DFT results

At the r2SCAN level, potassium hexafluorophosphate (KPF6) [No. 71] shows a cell volume V (16 atoms) of 221.9 Å³ and a volume per atom of 13.87 Å³.

At the r2SCAN level, MnSe [P63mc] shows a cell volume V (Z = 2) of 100.1 Å³.